cubic BaF2 (space group Fm-3m), K on Ba's site | hybrid DFT (HSE06) (remark: further charges may be stable) | transition level above valence band (0/-1): 1.13 eV | transition level below conduction band (0/-1): 7.63 eV
w-AlN, lithium–scandium complex ($\mathrm{Li_{Al}}$–$\mathrm{Sc_{Al}}$) | DFT (r2SCAN) | transition level above valence band (+1/0): -0.01 eV | transition level above valence band (0/-1): 0.66 eV | transition level above valence band (-1/-2): 1.31 eV
scheelite SrWO4 (space group I41/a), Sr on W's site | r²SCAN with HSE06 band edges | transition level above valence band (0/-1): 2.14 eV | transition level below conduction band (0/-1): 3.91 eV | transition level above valence band (-3/-4): 3.31 eV | transition level below conduction band (-3/-4): 2.74 eV
diamond cubic Si (space group Fd-3m), Zn on Si's site next to interstitial Si | DFT (r2SCAN) (remark: Zn_Si–Si_i(+1) has rearranged away from the named sites; Zn_Si–Si_i(0) has rearranged away from the named sites) | transition level above valence band (+1/0): 0.39 eV